First-principles data

Task: estimate the GGA-PBE result for Rb2SnO3 in Cmc21.
Answer: net magnetic moment 0.00 μB/formula unit

Task: estimate the r2SCAN+rVV10 result for α-Bi2O2(SeO3) in Aem2.
Answer: total spin moment per formula unit 0.00 μB

Q: What does r²SCAN give for Y5Mg4Ag in P4/mmm?
A: The magnetic moment is 0.22 μB/formula unit.

Q: What does HSE give for Co4PtNi in Pmm2 (remark: another spin order may be lower)?
A: The net moment per formula unit is 9.13 μB.

Task: estimate the r2SCAN+U result for BiCr₈TiSn₇As₇O₄₈ in C2, No. 5 (remark: the magnetic order is undecided).
Answer: net magnetic moment 6.00 μB per formula unit

Task: estimate the GGA-PBEsol result for W8Co in I4/mmm (remark: doubtful: two programs disagree under PBEsol; another spin order may be lower).
Answer: net moment per formula unit 1.92 μB

Task: estimate the HSE result for silver(I) arsenate (Ag₃AsO₄) in P4̄3n, No. 218.
Answer: magnetic moment 0.00 μB/formula unit

Task: estimate the r2SCAN+rVV10 result for RhTeBr in C2/m, No. 12.
Answer: magnetic moment per formula unit 0.00 μB